crystal & space group & method & V$_{MLIP}$ (MLIP-relaxed geometry, not DFT-relaxed) [Å3/atom] & MLFF formation energy E$_{form}$ of the MLFF-optimised structure without DFT re-optimisation [eV atom⁻¹] & machine-learned force field energy above the hull of competing phases (MLFF-optimised geometry, not optimised by DFT) [meV atom⁻¹] \\
\hline
AlB$_3$C$_3$ & R$\bar{3}$c & a learned potential, on a structure that the potential relaxed and DFT didn't & 8.74 & -0.048 & 101 \\